Simulation summary

When CaHf₂Ir₂ (space group I4/mmm) is calculated with PBEsol, the conventional cell volume is 215.3 Å³, the number of atoms in the cell is 10 and the volume per atom is 21.53 Å³.